Calculated properties

brookite TiO2 (space group Pbca) was studied in HSE, where its computed min. direct gap equals 3.87 eV and its computed Eg (with SOC) equals 3.87 eV. As measured, it has a band gap of 3.0 eV (brookite) and a band gap of 3.2 eV (brookite, direct).
Within HSE, Te4O9 (space group R-3, No. 148) is found to have a computed min. direct gap of 3.80 eV and a computed Eg (with SOC) of 3.60 eV.
Within HSE, zinc-blende ZnSe (space group F-43m) is found to have a computed min. direct gap of 2.42 eV. Measurements on it find a band gap of 2.7 eV (bulk).
Within HSE, TlGa2PaCl8 (space group P2/m) is found to have a computed min. direct gap of 2.15 eV, a computed Eg (with SOC) of 1.97 eV and a computed smallest same-k valence-to-conduction gap with SOC of 1.98 eV.